{"compound": "ZrN (zirconium(III) nitride)", "space_group": "P-6m2", "method": "GGA-PBE", "unit cell volume [Å³]": 24.70, "number of formula units Z": 1}
{"compound": "CoLu", "space_group": "R-3m", "method": "GGA-PBEsol", "unit cell volume (hexagonal axes) [Å³]": 105.9, "number of atoms in the cell": 6, "volume per atom [Å³]": 17.65}
{"compound": "Cu2Pt3", "space_group": "P-3m1", "method": "MEAM (force field)", "unit cell volume (5 atoms) [Å³]": 70.43}
{"compound": "Cd6Ti6O17(TeO3)", "space_group": "P1", "method": "r²SCAN", "unit cell volume [Å³]": 401.3, "number of formula units Z": 1, "volume per atom [Å³]": 12.16}
{"compound": "CoSnY", "space_group": "Pnma", "method": "r²SCAN", "unit cell volume (Z = 4) [Å³]": 252.8}
{"compound": "HfB12 (hafnium dodecaboride)", "space_group": "Fm-3m", "method": "r²SCAN+rVV10", "unit cell volume [Å³]": 399.9, "number of atoms in the cell": 52}
{"compound": "Ca3FeAs3", "space_group": "Pnma", "method": "r²SCAN", "unit cell volume [Å³]": 674.2, "number of atoms in the cell": 28, "volume per atom [Å³]": 24.08}
{"compound": "CdZn", "space_group": "P-6m2", "method": "GGA-PBEsol", "unit cell volume [Å³]": 35.36, "number of atoms in the cell": 2}
{"compound": "Ge4Hf4ScTa", "space_group": "P4/m", "method": "r²SCAN", "unit cell volume [Å³]": 184.3, "number of formula units Z": 1}
{"compound": "ideal β-cristobalite silicon(IV) oxide", "method": "r²SCAN", "unit cell volume [Å³]": 405.4, "number of formula units Z": 8}
{"compound": "Bi2Ge2S5", "space_group": "Cm", "method": "LDA", "unit cell volume (18 atoms) [Å³]": 422.0}
{"compound": "Hg4SeTe3", "space_group": "P-43m", "method": "r²SCAN+rVV10", "unit cell volume [Å³]": 266.2, "number of atoms in the cell": 8}